When orthorhombic Ta$_5$Au [No. 65] is calculated with DFT (r2SCAN), the formation enthalpy is 0.0 eV atom⁻¹.
When monoclinic La$_4$IrSn$_2$ [No. 12] is calculated with DFT (r2SCAN), the real permittivity ε′ at 633 nm is 3.2 and the imaginary part of the dielectric function at 633 nm is 18.
We ran r²SCAN+rVV10 on NaCmTe2 [R-3m] and found that its Cm–Te nearest-neighbor distance is 3.14 Å and its nearest-neighbour Na–Te distance is 3.22 Å.
When valence-band holes in trigonal Y$_2$AlF$_9$ [No. 164] is calculated with HSE06+SOC, the thermoelectric power at 300 K and a carrier density of 1e+18 cm⁻³ is 811 μV K⁻¹, the thermoelectric power at 300 K and a carrier density of 1e+19 cm⁻³ is 612 μV K⁻¹, the thermoelectric power at 300 K and a carrier density of 1e+20 cm⁻³ is 414 μV K⁻¹ and the thermoelectric power at 300 K and a carrier density of 1e+21 cm⁻³ is 213 μV K⁻¹.
When orthorhombic Y$_4$GaSiN [No. 63] is calculated with DFT (r2SCAN), the DOS at the Fermi level is 0.12 per eV per atom.
When monoclinic Pd$_5$Te [No. 12] is calculated with DFT (r2SCAN), the DOS at the Fermi level is 0.52 per eV per atom.
When I4/mmm HfH2(101) on C2/c Nb2O5(001) is calculated with r²SCAN+rVV10 (remark: this method failed a lab check: work of separation), the work of separation (WoS) is 1.47 J m-2.
When an O vacancy defect paired with N incorporated on the O sublattice (VO–NO) in cubic yttrium(III) oxide [No. 206] is calculated with hybrid DFT (HSE06), the pair binding energy (positive if bound) for N$_{\mathrm{O}}^{2+}$ + Vac$_{\mathrm{O}}^{2+}$ -> (N$_{\mathrm{O}}$–Vac$_{\mathrm{O}}$)$^{4+}$ is -0.51 eV, the pair binding energy (positive if bound) for N$_{\mathrm{O}}^{0}$ + Vac$_{\mathrm{O}}^{2+}$ -> (N$_{\mathrm{O}}$–Vac$_{\mathrm{O}}$)$^{2+}$ is 0.17 eV, the pair binding energy (positive if bound) for N$_{\mathrm{O}}^{-}$ + Vac$_{\mathrm{O}}^{2+}$ -> (N$_{\mathrm{O}}$–Vac$_{\mathrm{O}}$)$^{+}$ is 0.93 eV, the pair binding energy (positive if bound) for N$_{\mathrm{O}}^{-}$ + Vac$_{\mathrm{O}}^{+}$ -> (N$_{\mathrm{O}}$–Vac$_{\mathrm{O}}$)$^{0}$ is 0.45 eV, the pair binding energy (positive if bound) for N$_{\mathrm{O}}^{-}$ + Vac$_{\mathrm{O}}^{0}$ -> (N$_{\mathrm{O}}$–Vac$_{\mathrm{O}}$)$^{-}$ is 0.09 eV and the pair binding energy (positive if bound) for N$_{\mathrm{O}}^{-}$ + Vac$_{\mathrm{O}}^{-}$ -> (N$_{\mathrm{O}}$–Vac$_{\mathrm{O}}$)$^{2-}$ is -0.13 eV.
When 3C-carborundum [No. 216] (applied [110]–[001] shear of +1.5%) is calculated with DFT (r2SCAN), the average nearest-neighbor distance ⟨d$_{NN}$⟩ is 1.877 Å, the minimum first-shell distance around C is 1.877 Å and the longest C–neighbour distance in the first coordination sphere is 1.895 Å.
When MgMnSnCl6 [P-31c] is calculated with r²SCAN+U+rVV10, the hull distance is 26 meV per atom, the crystallographic density D$_x$ is 3.09 g/cm^3 and the heat of formation with spin-orbit effects included is -1.615 eV atom⁻¹.
When SnO(SeO3) [Ima2] is calculated with DFT (r2SCAN), the calculated smallest direct gap is 3.59 eV and the calculated E$_g$ (with SOC) is 2.84 eV.
We ran r²SCAN+rVV10 with HSE06 band edges on F incorporated on the Cl sublattice (FCl) in orthorhombic CsAgCl$_2$ (on the 4c site with fractional coordinates (0, 0.72, 0.25)) and found that its number of unpaired electrons (q = +1) is 1, its number of unpaired electrons (q = 0) is 0.00 and its number of unpaired electrons (q = -2) is 0.00.